First-principles data

At the DFT (r2SCAN) level, CoPdCu2N (P4/mmm) (-3% (001) biaxial strain) shows a spin polarisation near the Fermi level of -64.16 %, a maximum atom-resolved spin moment of 1.722 μB and a mean in-plane stress (negative in compression) of -8.950 GPa.
At the HSE06+SOC level, electrons in BaBe2Si2O7 (Pmn21) shows a peak thermoelectric power factor per relaxation time at 300 K of 2.7 ×10¹⁰ W/(m K² s), a peak thermoelectric power factor per relaxation time at 600 K of 7.6 ×10¹⁰ W/(m K² s) and a peak thermoelectric power factor per relaxation time at 900 K of 14 ×10¹⁰ W/(m K² s).